Sr2TiIrO6 in C2/m; r²SCAN; cell volume V (20 atoms): 241.2 Å³; volume per atom: 12.06 Å³
Cu3Sc2GaO6 in P6_3/mcm, #193; r2SCAN+U; unit cell volume (24 atoms): 291.8 Å³; volume per atom: 12.16 Å³
ZrCuGeSi in P4/nmm, #129; HSEsol; conventional cell volume: 124.6 Å³; number of formula units Z: 2
NaMoTe2 in R-3m, #166; r²SCAN; unit-cell volume (hexagonal axes, Z = 3): 328.1 Å³
TaTe4 in P4/mcc, #124; GGA-PBE; unit-cell volume: 302.3 Å³; number of atoms in the cell: 10
VBr3 in P6_3/mcm, #193; r2SCAN+rVV10; volume of the conventional unit cell: 223.6 Å³; number of atoms in the cell: 8
Ba2Cu6In in P-3m1, #164; r2SCAN+D4+SOC; conventional cell volume (9 atoms): 180.3 Å³
Hg2Te in P3m1, #156; r2SCAN+rVV10; unit cell volume: 2470 Å³; number of formula units Z: 26; volume per atom: 31.67 Å³
MoNi2 in C2/c, #15; MACE-MPA-0 (machine-learned potential); unit cell volume (Z = 4): 150.1 Å³
CaMg2CuAu4 in R-3m, #166; r²SCAN; unit cell volume (hexagonal axes, Z = 3): 454.3 Å³
Ag2SnTeO6 in R3, #146; r2SCAN+D3(BJ)-ATM; unit-cell volume (hexagonal axes): 411.5 Å³; number of atoms in the cell: 30
SrIn2O4 in Pnma; optB86b-vdW; cell volume V (28 atoms): 375.5 Å³
Hf5Sn3 in P63/mcm; PBE0; cell volume V: 349.3 Å³; number of formula units Z: 2
Li3LaSb2 in P-3m1; r²SCAN; cell volume V (Z = 1): 139.3 Å³; volume per atom: 23.21 Å³
gamma-TiCu; PET-OMat-S (machine-learned potential); unit-cell volume: 57.37 Å³; number of formula units Z: 2
V4N in Pm-3m, #221; r²SCAN; conventional cell volume (Z = 1): 59.72 Å³